When monoclinic CdInBiTe (space group P2/m) is calculated with r2SCAN+rVV10, the net magnetic moment is 0.00 μB per formula unit.
When rhombohedral MgMn4S6 (space group R-3) is calculated with WC, the net magnetic moment is 0.39 μB per formula unit.
We ran r2SCAN+rVV10 on monoclinic SrZrSiO5 (space group C2/c) and found that its net magnetic moment is 0.00 μB per formula unit.
We ran HSEsol on olivine-type CaYGaO4 and found that its net magnetic moment is 0.00 μB per formula unit.